Simulation summary

- RbGeON (Ima2, orthorhombic), substitutional gallium on the germanium site (Ga_Ge): derived from HSE06, and from the study of a defect (r2SCAN, against HSE06's band edges, with one trapped carrier's self-interaction removed) depth of the dopant acceptor level from the nearest band edge 1.44 eV